With hybrid DFT (HSE06), we obtain for orthorhombic Cs2SI2Cl2Br2 (Fmmm, orthorhombic) (remark: doubtful: it includes the strain energy of another functional's geometry) an energy of mixing ΔE_mix (reference states: Cs2SCl4Br2 and Cs2SI4Br2, both in space group I4/mmm) of -35.03 meV per atom.